crystal & symmetry & system & functional & remark & result \\
\hline
hexagonal Ta3AlC2 & P6_3/mmc & bismuth replacing aluminum, 1/8 substitution & SCAN+rVV10 & - & density of states within about 0.4 eV of the Fermi energy 0.252 states/eV per atom \\
MgNiPdF$_6$ & P4$_2$nm & - & r2SCAN+U shifted to the HSE06 gap & - & refractive index extrapolated to infinite wavelength 1.56; optical permittivity ε$_{opt}$ 2.43; index of refraction n for 589 nm light 1.57; zero-frequency electronic birefringence Δn(0) 0.033; birefringence value (Δn) at λ = 589 nm 0.034; Abbe number V$_d$ 49 \\
Cd$_2$ZnSe$_3$ & Imm2 & Al$_{Zn}$ defect, growth conditions most conducive to defect formation & r2SCAN+rVV10 with HSE06 band edges & - & midgap formation energy -0.53 eV \\
PtInS & Pmn2$_1$ & - & DFT (r2SCAN) & - & PDOS(E$_F$) of platinum 5d orbitals per eV per atom of Pt 0.18; PDOS(E$_F$) of indium 5s orbitals per eV per atom of In 0.097; PDOS(E$_F$) of indium 5p orbitals per eV per atom of In 0.24; PDOS(E$_F$) of sulfur 3p orbitals per eV per atom of S 0.17 \\
CaAgZn & Ima2 & - & DFT (r2SCAN) & - & ω$_p$ 4.47 eV; v$_F$,rms 5.60 ×10⁵ m/s; ρ$_0$ × λ 15.3 ×10⁻¹⁶ Ω m²; minimum plasma frequency 3.72 eV; maximum Drude plasma frequency 5.16 eV; ρ × λ (best axis) 11.8 ×10⁻¹⁶ Ω m² \\
TiTaNiAl5 & P4/mmm & - & hybrid DFT (HSE06) & doubtful & bulk modulus B$_0$ 120 GPa \\
BiInS3 & Pnma & V on In's site & r2SCAN+rVV10 with HSE06 band edges & - & ε(2+/+) − E$_v$ 0.66 eV; E$_c$ − ε(2+/+) 1.51 eV; ε(+/0) − E$_v$ 0.80 eV; E$_c$ − ε(+/0) 1.37 eV; ε(0/−) − E$_v$ 1.64 eV; E$_c$ − ε(0/−) 0.53 eV \\
In$_2$Ga$_4$O$_9$ & P-3c1 & calculated at 300 K & DFT (r2SCAN) & - & lattice thermal conductivity (k$_L$) 7.2 W/m·K; lattice thermal conductivity κ$_{pure}$ of isotopically pure material 7.2 W/m·K; κ$_L$ at 100 nm grain size 4.7 W/m·K; lattice thermal diffusivity α$_L$ 2.4 mm²/s; constant-volume volumetric heat capacity ρc_v 2.98 MJ/(m³ K); heat-capacity-weighted anharmonic linewidth-to-frequency ratio in percent 2.3 \\
Zr9S2 & I41/amd & at 300 K & DFT (r2SCAN) & metallic, and in good metals electrons carry most of the heat; the lattice part leaves out scattering by electrons, so may be too high & lattice thermal conductivity (k$_L$) 4.4 W/m·K; lattice thermal conductivity κ$_{pure}$ of isotopically pure material 4.5 W/m·K; κ$_L$ at 100 nm grain size 2.6 W/m·K; lattice thermal diffusivity α$_L$ 2.4 mm²/s; constant-volume volumetric heat capacity ρc_v 1.85 MJ/(m³ K); heat-capacity-weighted anharmonic linewidth-to-frequency ratio in percent 0.79 \\
β-SiC & - & Sr$_{Si}$ defect, growth conditions most conducive to defect formation & r2SCAN with HSE06 band edges & - & ΔE$_f$(q = +2) with the Fermi energy at the VBM 5.91 eV; ΔE$_f$(q = +1) with the Fermi energy at the VBM 6.56 eV; ΔE$_f$(q = 0) with the Fermi energy at the VBM 7.74 eV; ΔE$_f$(q = -1) with the Fermi energy at the VBM 9.42 eV; ΔE$_f$(q = -2) with the Fermi energy at the VBM 11.67 eV \\
In$_x$Ga$_{1-x}$As (x = 0.8125)/InP on InP(001) & - & - & HSE06+SOC & - & CBO (InP − In$_{0.8125}$Ga$_{0.1875}$As) 0.429 eV; VBO (In$_{0.8125}$Ga$_{0.1875}$As − InP) 0.534 eV; calculated band gap of In$_{0.8125}$Ga$_{0.1875}$As 0.421 eV; calculated band gap of InP 1.384 eV \\
high-temperature hexagonal BaAl$_2$O$_4$ & - & Ba(3d5/2) photoemission peak & hybrid DFT (HSE06) & - & binding energy below the valence band edge 773.68 eV \\
Zr$_2$NiP & P2$_1$/m & neutral Vac$_{Ni}$ defect, Ni-rich limit & DFT (r2SCAN) & - & defect formation energy 1.79 eV \\
C$_{14}$H$_{19}$N$_2$O$_2$ & Cc & - & r2SCAN+rVV10 & - & enthalpy of formation -0.16 eV per atom \\
Sc$_2$In$_4$O$_9$ & P-3c1 & Vac$_{O}$ defect, 12g (0.04, 0.36, 0.92) & r2SCAN with HSE06 band edges & further charges may be stable & zero-phonon energy for hole capture at a centre of charge +1 2.64 eV; structural relaxation energy after a defect of charge +1 captures a hole 0.98 eV; mean energy of the phonons coupled to hole capture by a centre of charge +1 47 meV; Huang–Rhys factor (lower bound) for hole capture in the +1 charge state 20.8; classical hole capture barrier (q = +1) 0.70 eV; luminescence band maximum for radiative capture of a hole by the defect with charge +1 1.66 eV \\
a-Te$_{63}$Ge$_{30}$Sn$_7$ & - & - & r2SCAN with HSE06's shift & a learned potential made the glass; this method failed a lab check: Tauc gap, between like materials & calculated band gap energy by the Tauc method 0.402 eV \\